Calculated properties

- SrH2 [Fm-3m]: r2SCAN density 2.96 g/cm³, cohesive energy 2.79 eV/atom; vs experiment: SrH2 (Pnma): cohesive energy 2.69 eV per atom; SrH2 (orthorhombic, Pnma): density 3.269 g/cm³
- Zr-Si-P amorphous alloy (23 at.% Si and 7 at.% P, balance Zr): r2SCAN (remark: a learned potential made the glass) density 5.952 g/cm³, mean coordination 11.823, mean bond length 3.064 Å, formation energy -0.573 eV/atom